Simulation summary

## Ca2Si5N8 (space group Cc, monoclinic)
r2SCAN meta-GGA results
volume of the conventional unit cell (Z = 4): 720.6 Å³

## CuPd2In3 (space group P4/mmm, tetragonal)
HSEsol+SOC results
volume of the conventional unit cell (6 atoms): 100.5 Å³
volume per atom: 16.74 Å³

## MgTi3N (space group Pm-3m, cubic)
N12 results
volume of the conventional unit cell (5 atoms): 71.15 Å³

## Mn4Fe3S8 (space group I-4m2, tetragonal)
r2SCAN+rVV10 results
volume of the conventional unit cell: 610.8 Å³
number of atoms in the cell: 30

## rock-salt NbC
SevenNet-l3i5 (machine-learned potential) results
volume of the conventional unit cell (Z = 4): 91.46 Å³

## PdGa (space group Pm-3m)
TM results
volume of the conventional unit cell: 29.04 Å³
number of atoms in the cell: 2
volume per atom: 14.52 Å³

## K2AlTlI6 (space group R3, rhombohedral)
r2SCAN meta-GGA results
volume of the conventional unit cell (hexagonal axes): 1294 Å³
number of formula units Z: 3

## KRb4AuO2Te (space group P4/mmm, tetragonal)
HSE06 hybrid DFT results
volume of the conventional unit cell: 301.5 Å³
number of atoms in the cell: 9

## TlAg3S2 (space group C2/m)
r2SCAN meta-GGA results
volume of the conventional unit cell: 534.2 Å³
number of atoms in the cell: 24

## TlGaBi2 (space group P4/mmm)
DFT (PBEsol) results
volume of the conventional unit cell (4 atoms): 109.4 Å³

## RbKZrCl6 (space group I-4, tetragonal)
HSE06 hybrid DFT results
volume of the conventional unit cell: 557.2 Å³
number of atoms in the cell: 18

## In2TlAl2Sb5 (space group Imm2, orthorhombic)
PET-OMat-S (machine-learned potential) results
volume of the conventional unit cell: 685.5 Å³
number of formula units Z: 2

## GdPtSi (space group I41md, tetragonal)
SevenNet-l3i5 (machine-learned potential) results
volume of the conventional unit cell: 247.9 Å³
number of formula units Z: 4
volume per atom: 20.66 Å³

## Os2AlB2 (space group I4/mmm, tetragonal)
DFT (PBE) results
volume of the conventional unit cell (10 atoms): 110.7 Å³
volume per atom: 11.07 Å³

## Ga2As2H2ICl (space group P3m1, trigonal)
HSE06+D3 results
volume of the conventional unit cell: 177.7 Å³
number of atoms in the cell: 8
volume per atom: 22.21 Å³

## AlBiSiS (space group P3m1, trigonal)
rev-vdW-DF2 results
volume of the conventional unit cell (Z = 1): 106.2 Å³
volume per atom: 26.56 Å³